First-principles data

NbPbS2 (P63/mmc); LDA; conventional cell volume (8 atoms) 166.8 Å³
Cl6 Na2 Pb1 Sn1 (R3); GGA-PBEsol; unit cell volume (hexagonal axes) 840.7 Å³; number of formula units Z 3